First-principles data

With HSE06, we obtain for FePt (space group Pmma) a density of states within about 0.4 eV of the Fermi level of 0.432 states/eV per atom and a largest spin moment on one atom of 3.603 μB. When FePt (chemically ordered) is measured, the ordered moment is 2.8 μB (for Fe, neutron diffraction). Calculations on HgSe (space group P42/mnm) with r2SCAN+rVV10 yield an interband ε2 (0.5 eV) of 4.3, an interband ε2 (0.75 eV) of 4.0, an interband ε2 (1 eV) of 3.7, an interband ε2 (1.25 eV) of 3.5, an interband ε2 (1.5 eV) of 3.5 and an interband ε2 (2 eV) of 4.1. Calculations on Ag₂Cr₃NbS₈ (space group P1) with r2SCAN yield an energy above hull of 19 meV/atom, a cohesive energy of 4.16 eV/atom and a density of 4.11 g/cm³. Calculations on a H–S defect pair (Hᵢ–S_N) in BN (space group F-43m) with HSE06 yield a binding energy (positive if they attract) (Fermi level at mid-gap) of -0.49 eV, a binding energy (positive if they attract) (Fermi level at the conduction band's bottom) of 1.60 eV and a binding energy (positive if they attract) (between neutral defects) of 3.43 eV. Calculations on C18H42N4O4 (space group P-1) with r2SCAN + spin-orbit coupling yield a valence spin splitting of 0.00 meV, a valence spin splitting coefficient α of 0.00 eV Å, a conduction spin splitting of 0.00 meV and a conduction spin splitting coefficient α of 0.00 eV Å. With r2SCAN, we obtain for BeZnS2 (space group P3m1) (-3% uniaxial strain along [1-100], other dimensions held) a mean distance to the nearest neighbour of 2.146 Å, a shortest distance from S to its first shell of neighbours of 2.088 Å and a longest distance from S to its first shell of neighbours of 2.298 Å. Calculations on the (101) surface of As2O5 (space group P41212) (ending in As over O and O) with r2SCAN yield a work function of 8.26 eV. Calculations on YSc₂AlN (space group P4/mmm) with r2SCAN yield a unscreened plasma energy of free electrons of 3.06 eV, a least unscreened plasma energy over polarisations of 2.97 eV, a lowest plasmon of 0.67 eV, an interband onset of 0.82 eV, a width of clear window above plasmon of 0.16 eV and a sunlight absorbed by an opaque piece of 52 %. With r2SCAN+rVV10, we obtain for Al₂O₃-MgO-HfO₂-Y₂O₃ glass (molar ratio 28.8:32.9:30.1:8.2) (remark: a learned potential made the glass) a harmonic heat capacity (500 K) of 0.594 J/(g K) and a harmonic heat capacity (600 K) of 0.618 J/(g K). Calculations on BaFeF₄ (space group Cmc2₁) with r2SCAN+D3, with HSE06's ε∞ yield a static dielectric constant of 10.2. Calculations on Al₂O₃-MgO-TiO₂ glass (molar ratio 38.9:45.8:15.3) with r2SCAN with HSE06's shift (remark: a learned potential made the glass) yield a calculated Tauc gap of 4.415 eV and a refractive index at 633 nm of 1.745. Calculations on Mg₅Au₄Al (space group P4/mmm) with r2SCAN yield an interband ε2 (3 eV) of 3.5 and an interband ε2 (5 eV) of 2.4.